DFT results

r2SCAN+rVV10 predicts that YOF(0001) on a TaC(100) substrate (remark: an idealized interface; this method failed its lab check) has an inverse interface capacitance with relaxed ions of 0.4 m²/F and an added equivalent oxide thickness with relaxed ions of 0.1 Å. r2SCAN+rVV10 gives Ia-3 La2O3(110) on Fm-3m Pd(110) (remark: an idealized interface; this method failed its lab check) an inverse interface capacitance with relaxed ions of 0.9 m²/F and an added equivalent oxide thickness with relaxed ions of 0.3 Å. r2SCAN+rVV10 gives rhombohedral Ga₂O₃(0001) on an Au(111) substrate (remark: an idealized interface; this method failed its lab check) an inverse interface capacitance with relaxed ions of -1.3 m²/F and an added equivalent oxide thickness with relaxed ions of -0.4 Å.